When YMg4Al2 (space group Cmmm) is calculated with r²SCAN, the mean Bader charge (Y) is 1.57 e and the mean Bader charge (Mg) is 0.94 e.
Experimentally, AgCl (Fm-3m) has a formation enthalpy of -127.07 kJ/mol (298.15 K). When rocksalt AgCl is calculated with PET-OMat (a learned potential that was trained on PBE), at its own relaxed structure and not DFT's, the energy of formation is -0.4 eV/atom.